Simulation summary

- Li2O2 (space group P-62m, #189), element: Li: harmonic phonons in HSE06 (as a correction to r2SCAN's) ratio of the lowest phonon gap's upper edge to its lower (1 if there is no gap) by HSE06 1.37, zero-point energy by HSE06 74.0 meV per atom, vibrational entropy at 298 K by HSE06 61.6 J/(mol K), harmonic heat capacity at 298 K by HSE06 73.6 J/(mol K), mean frequency of Li's vibrations by HSE06 394 cm⁻¹, mean force constant of Li by HSE06 69 N/m [measured: Li2O2 (P63/mmc): standard entropy = 56.48 J/(mol K) (298 K); Li2O2 (hexagonal, P63/mmc): heat capacity = 16.9 cal/(mol K) (298 K)]